crystal, space group, case, functional, remark, result, experimental value
orthorhombic LiIn3GaP3TeS, Imm2, temperature: 300, Boltzmann equation in r2SCAN+rVV10, -, "directionally averaged lattice thermal conductivity κL at 300 K from the r2SCAN phonon BTE 10.90 W m⁻¹ K⁻¹; κ_lat along the lowest-conductivity axis (T = 300 K, r2SCAN+rVV10) 3.08 W m⁻¹ K⁻¹; r2SCAN+rVV10 anisotropy ratio (max/min) of the lattice thermal conductivity at 300 K 5; ratio of coherence conductivity κc to total lattice thermal conductivity κL at 300 K (BTE with the r2SCAN functional) 0.57 %", -
trigonal GaAl4N5, P3m1, "temperature: 300, grain: 20", Boltzmann equation in r2SCAN, -, "directionally averaged lattice thermal conductivity κL at 300 K from the r2SCAN phonon BTE 146.73 W m⁻¹ K⁻¹; smallest eigenvalue of the κL tensor at 300 K (r2SCAN-BTE) 59.58 W m⁻¹ K⁻¹; ratio of κL in the most conductive direction to that in the least conductive at 300 K (Boltzmann transport, r²SCAN) 3.19; average frequency-normalised phonon linewidth at 300 K (Boltzmann transport, r2SCAN) 0.20 %; ratio of coherence conductivity κc to total lattice thermal conductivity κL at 300 K (BTE with the r2SCAN functional) 0.00 %; average lattice thermal conductivity at 300 K for a grain size of 20 nm (r2SCAN) 20.7 W m⁻¹ K⁻¹", -
TlBiHf2(BO3)4, R-3, temperature: 300, Boltzmann equation in r2SCAN, -, "directionally averaged lattice thermal conductivity κL at 300 K from the r2SCAN phonon BTE 1.61 W m⁻¹ K⁻¹; smallest eigenvalue of the κL tensor at 300 K (r2SCAN-BTE) 0.64 W m⁻¹ K⁻¹; ratio of κL in the most conductive direction to that in the least conductive at 300 K (Boltzmann transport, r²SCAN) 3.30; mean phonon Γ/ω (r2SCAN, 300 K) 3.6 %; ratio of coherence conductivity κc to total lattice thermal conductivity κL at 300 K (BTE with the r2SCAN functional) 19.39 %", -
andalusite (Al2SiO5), -, "temperature: 300, grain: 1", Boltzmann equation in r2SCAN+rVV10, -, "directionally averaged lattice thermal conductivity κL at 300 K from the r2SCAN phonon BTE 13.22 W m⁻¹ K⁻¹; smallest eigenvalue of the κL tensor at 300 K (r2SCAN-BTE) 8.25 W m⁻¹ K⁻¹; ratio of κL in the most conductive direction to that in the least conductive at 300 K (Boltzmann transport, r²SCAN) 2.00; average frequency-normalised phonon linewidth at 300 K (Boltzmann transport, r2SCAN) 1.45 %; ratio of coherence conductivity κc to total lattice thermal conductivity κL at 300 K (BTE with the r2SCAN functional) 5.83 %; direction-averaged κL (r2SCAN, phonon BTE, 300 K, grain size 1 nm) 1.77 W m⁻¹ K⁻¹", "thermal conductivity 7.57 W/(m K) (andalusite, polycrystal, 298 K)"
monoclinic Sc2S3, C2/m, temperature: 300, Boltzmann equation in r2SCAN, -, "directionally averaged lattice thermal conductivity κL at 300 K from the r2SCAN phonon BTE 4.64 W m⁻¹ K⁻¹; κ_lat along the lowest-conductivity axis (T = 300 K, r²SCAN) 2.24 W m⁻¹ K⁻¹; lattice thermal conductivity anisotropy κ_max/κ_min at 300 K (r2SCAN) 3.3; mean phonon Γ/ω (r2SCAN, 300 K) 1.6 %; ratio of coherence conductivity κc to total lattice thermal conductivity κL at 300 K (BTE with the r2SCAN functional) 5.18 %", -
tetragonal Mn2BPN4, I-4, temperature: 300, Boltzmann equation in r2SCAN, without scattering by spins, "directionally averaged lattice thermal conductivity κL at 300 K from the r2SCAN phonon BTE 44.67 W m⁻¹ K⁻¹; κ_lat along the lowest-conductivity axis (T = 300 K, r²SCAN) 42.3 W m⁻¹ K⁻¹; ratio of κL in the most conductive direction to that in the least conductive at 300 K (Boltzmann transport, r²SCAN) 1.08", -